Simulation summary

r2SCAN+U+rVV10 gives RbTlCuBr4 in P2_1 a magnetization M of 0.0 μB per atom. DFT (r2SCAN) predicts that VPt2Au in P4/mmm has a magnetization M of 0.0 μB per atom. HSEsol predicts that Mn2CuGe in P4/mmm (remark: doubtful: it relaxed to a cell whose proportions differ from the given one's by over 8%) has a magnetization M of 2.1 μB per atom. DFT (r2SCAN) gives In3S4 in C2/m a magnetization M of 0.0 μB per atom. DFT (r2SCAN) gives TiV2N in P4/nmm a magnetization M of 0.0 μB per atom. optB86b-vdW gives Ba16CuZn3Ga4N16 in Pmmm a magnetization M of 0.0 μB per atom. DFT (PBEsol) predicts that ScTiCo2 in Fm-3m (remark: doubtful) has a magnetization M of 0.1 μB per atom. DFT (r2SCAN) predicts that TaOs in Pmma has a magnetization M of 0.0 μB per atom. r2SCAN+rVV10 gives TlBiSb in Imm2 a magnetization M of 0.0 μB per atom. r2SCAN+U predicts that SrCeO2Br in Cmc2_1 has a magnetization M of 0.2 μB per atom. DFT (PBEsol) predicts that Sr2CoWO6 (strontium cobalt tungstate) in Fm-3m (+0.8% equibiaxial strain in (001)) has a magnetization M of 0.3 μB per atom. DFT (r2SCAN) predicts that LiAgCuCl4 in Imma has a magnetization M of 0.0 μB per atom. r2SCAN+rVV10 predicts that KAmS2 in R-3m has a magnetization M of 1.5 μB per atom. DFT (r2SCAN) predicts that TiAgIn2 in P4/mmm has a magnetization M of 0.0 μB per atom. DFT (r2SCAN) gives antiperovskite Mn3NiN in Pm-3m a magnetization M of 0.0 μB per atom. DFT (r2SCAN) gives Rb2ReO2F4 in Cmc2_1 a magnetization M of 0.0 μB per atom. DFT (r2SCAN) predicts that TmCr4Al8 in I4/mmm (remark: 4f moments left out) has a magnetization M of 0.0 μB per atom. r2SCAN+rVV10 predicts that Mn2ZrTe4 in C2/m has a magnetization M of 0.0 μB per atom. r2SCAN+rVV10 predicts that CsNa2PuI6 in R3 has a magnetization M of 0.5 μB per atom. r2SCAN+rVV10 predicts that BeGe2P2 in Pnna has a magnetization M of 0.0 μB per atom. vdW-DF2 predicts that A15 V3Ge in Pm-3n has a magnetization M of 0.0 μB per atom. DFT (r2SCAN) gives Cr3FeAl4 in P4/mmm (remark: not the ground state) a magnetization M of 1.3 μB per atom. HSEsol predicts that MgTaCo2 in Fm-3m (with the lattice vectors of MgTaRu2) has a magnetization M of 0.6 μB per atom. DFT (r2SCAN) gives Y5Tl4In in P4/mmm a magnetization M of 0.0 μB per atom. DFT (r2SCAN) predicts that Ti3Se4 in P6_3/m has a magnetization M of 0.0 μB per atom. PBE0 predicts that Li5SbO5 in C2/m has a magnetization M of 0.0 μB per atom. DFT (r2SCAN) predicts that FeRh2 in Cmmm has a magnetization M of 0.0 μB per atom. DFT (PBEsol) predicts that Sc3CoAu2 in P4/mmm has a magnetization M of 0.1 μB per atom. DFT (r2SCAN) predicts that CaAgSF in Pccm has a magnetization M of 0.0 μB per atom. DFT (r2SCAN) predicts that W2Co21B6 in Fm-3m has a magnetization M of 0.8 μB per atom. DFT (r2SCAN) gives Fe2Ni9Zn in P4/mmm a magnetization M of 1.0 μB per atom. DFT (r2SCAN) predicts that the (110) surface of TaFeRhZn in F-43m (6.4 Å film) has a magnetization M of 0.4 μB per atom.